crystal; space group; theory; remark; result
LaAu2InO4; P-1; r²SCAN; -; "volume of the conventional unit cell 268.2 Å³; number of atoms in the cell 16; volume per atom 16.76 Å³"
rhombohedral CdZn3Ge2O8; R-3m, rhombohedral; PET-OMAD-S (machine-learned potential); -; "volume of the conventional unit cell (hexagonal axes) 458.1 Å³; number of formula units Z 3"
IrAuGe2; Pmn21; PBE; -; "unit-cell volume 139.0 Å³; number of formula units Z 2"
hexagonal PtCu2; P-62m, hexagonal; HSE06; -; "conventional cell volume 122.0 Å³; number of atoms in the cell 9"
scheelite strontium tungstate; I41/a, tetragonal; r²SCANh; -; cell volume (Z = 4) 350.2 Å³
CdHfO3; R3c; PBE; -; "cell volume V (hexagonal axes) 391.4 Å³; number of atoms in the cell 30"
tetragonal titanium orthosilicate; I-4m2, tetragonal; PBEsol; -; "cell volume V 121.6 Å³; number of formula units Z 2"
monoclinic lead cobalt tungstate; C2/m, monoclinic; r²SCAN+U; -; unit cell volume (20 atoms) 255.8 Å³
tetragonal MoGeSi; I4/mmm, tetragonal; r²SCAN; -; "cell volume V (12 atoms) 181.3 Å³; volume per atom 15.11 Å³"
Ti3S4Te2; P3m1; r²SCAN+D3(BJ); -; "cell volume V 195.0 Å³; number of atoms in the cell 9"
hexagonal VReS2Te2; P-6m2, hexagonal; r²SCAN+D3(BJ); -; "volume of the unit cell 129.3 Å³; number of formula units Z 1"
hexagonal Y2SnC; P63/mmc, hexagonal; PBEsol; -; "volume of the unit cell (8 atoms) 174.4 Å³; volume per atom 21.81 Å³"
BaSrTi2O6; Cm; rigid-ion Morse (force field); doubtful; "conventional cell volume 248.9 Å³; number of atoms in the cell 20; volume per atom 12.45 Å³"
orthorhombic Zr5Al; Cmmm, orthorhombic; r²SCAN; -; "unit cell volume 262.1 Å³; number of formula units Z 2; volume per atom 21.84 Å³"
orthorhombic ordered In0.625Ga0.375As; Pmm2, orthorhombic; PBEsol; -; "unit cell volume 417.4 Å³; number of atoms in the cell 16"
Hf15Ge16Sb; Cm; PBEsol; -; unit cell volume (Z = 2) 1162 Å³
V2TiWS8; Pmm2; HSE06+D3(BJ); -; conventional cell volume (Z = 1) 200.9 Å³
tetragonal Rh3Mg2In; P4/mmm, tetragonal; r²SCAN; -; "volume of the unit cell 91.97 Å³; number of atoms in the cell 6; volume per atom 15.33 Å³"
CaPbTi2O6; Pmm2; r²SCAN; -; "unit-cell volume 129.0 Å³; number of formula units Z 1"
ZnSiO3; R3c; rigid-ion Morse (force field); -; "unit cell volume (hexagonal axes) 265.5 Å³; number of atoms in the cell 30; volume per atom 8.851 Å³"
orthorhombic Ta2Ni2GeSi; Pmc21, orthorhombic; SevenNet-0 (machine-learned potential); -; "unit cell volume 167.4 Å³; number of atoms in the cell 12"
orthorhombic Ba2PdCuP2; Amm2, orthorhombic; LDA; -; "unit cell volume (Z = 2) 271.4 Å³; volume per atom 22.62 Å³"
monoclinic LaPaSe4; P2/m, monoclinic; r²SCAN+rVV10; -; "conventional cell volume 194.0 Å³; number of atoms in the cell 6"
tetragonal Ga4PAs2Sb; I-4, tetragonal; r²SCAN+rVV10; -; cell volume V (16 atoms) 371.7 Å³